At the r2SCAN+rVV10 level, the (110) facet of Cu₄MgLi₇Ge₄ in P4̄3m shows a γ_surf of 1.10 J/m^2. According to r²SCAN, 99Ru Mössbauer spectroscopy of IrRu₅Nb₂ in Pbam has a mean isomer shift δ with respect to metallic ruthenium of 0.02 mm/s. According to r²SCAN, NiV₃ in Pm3̄n has a compression modulus of 203 GPa. At the r²SCAN level, Cs₂Sb₄O₁₁ in C2/m shows an elastic tensor component C44 of 36.7 GPa, an elastic tensor component C55 of 48.2 GPa, an elastic tensor component C66 of 41.4 GPa, an elastic tensor component C15 of 30.4 GPa, an elastic tensor component C25 of 2.9 GPa and an elastic tensor component C35 of 2.6 GPa. According to r²SCAN, BaCuPd2F8 in P-1 has a bandgap pressure coefficient αP of 13.7 meV/GPa, a calculated volume deformation potential of the band gap aV of -0.57 eV, a calculated direct band gap deformation potential ∂Eg,dir/∂ln V of -0.48 eV, a logarithmic derivative of the magnetic moment with respect to volume of 0.26 and a bulk modulus under hydrostatic loading of 41.4 GPa. According to HSE06 + spin-orbit coupling, BaAl2Ge2 in Pnma has a Seebeck coefficient S of the undoped material at 300 K of -8 uV/K, a Seebeck coefficient S of the undoped material at 600 K of -24 uV/K and a Seebeck coefficient S of the undoped material at 900 K of -29 uV/K. At the GGA-PBEsol level, BeCa2O3 in Imm2 (remark: doubtful) shows a hole effective mass (harmonic mean over directions) of 5.158 m_0. At the r²SCAN level, Ruddlesden-Popper Ba2SnO4 in I4/mmm (at 300 K) shows a κph ∥ a of 6.7 W m-1 K-1, a κ_lat (b axis) of 6.7 W m-1 K-1 and a lattice thermal conductivity along the c axis of 5.0 W m-1 K-1.